According to optB86b-vdW, α-trilithium nitride has a computed band gap of 1.10 eV. Measurements on Li3N (P6/mmm) find a band gap of 2.2 eV (300 K).
At the DFT (r2SCAN) level, CoPd7Se8 (space group P-4) shows a bulk modulus of 101 GPa.
According to hybrid DFT (HSE06), Cs2KAl3F12 (space group R-3m) has a computed band gap of 9.41 eV.
According to PET-OMat-S (machine-learned potential), ordered In0.4Ga0.2Al0.4Sb (space group R3m) (0.5 GPa) has a lowest optical phonon at the zone centre (negative if imaginary) of 26.17 cm⁻¹.
At the HSE06 + spin-orbit coupling level, holes in InTiSbO6 (space group P-31c) shows a Seebeck coefficient at 300 K (doping 1e+18 per cm³) of 784 μV/K, a Seebeck coefficient at 300 K (doping 1e+19 per cm³) of 585 μV/K, a Seebeck coefficient at 300 K (doping 1e+20 per cm³) of 388 μV/K and a Seebeck coefficient at 300 K (doping 1e+21 per cm³) of 200 μV/K.
At the r2SCAN+rVV10 level, C6H7BrO4 (space group P21) shows a field gradient Vzz (Br) of 73.3 ×10²¹ V/m², a field gradient's asymmetry (Br) of 0.08, a quadrupole coupling size (Br) of 547 MHz and a highest NQR line (Br) of 274 MHz.
At the DFT (r2SCAN) level, La6Pd16In7 (space group Fm-3m) shows a bulk modulus of 97 GPa.
According to MACE-MPA-0 (machine-learned potential), Fe3Zn (space group Pm-3m) has a bulk modulus of 153 GPa.
According to hybrid DFT (HSE06), CaCoRhGe2 (space group I-4m2) has a computed band gap of 0.00 eV.
According to SevenNet-0 (machine-learned potential), NaSe3 (space group Imm2) has a lowest optical phonon at the zone centre (negative if imaginary) of 34.52 cm⁻¹.
At the DFT-LDA level, a neutral tellurium vacancy (VTe) (4-fold site) in NbCoTe2 (space group P3m1) (36-atom supercell) shows a computed widest gap near the Fermi level of 0.580 eV and a computed gap between filled and empty levels of 0.580 eV.
According to DFT (r2SCAN), K3AuO2 (space group P42/mnm) has a mean Bader charge (K) of 0.81 e, a mean Bader charge (Au) of 0.06 e and a mean Bader charge (O) of -1.24 e.